| compound | space group | theory | result |
|---|---|---|---|
| CuAl3 | Pm-3m | PBE | unit cell volume 60.65 Å³; number of formula units Z 1 |
| MoNi2Si2 | I4/mmm | SevenNet-l3i5 (machine-learned potential) | unit cell volume (10 atoms) 127.6 Å³ |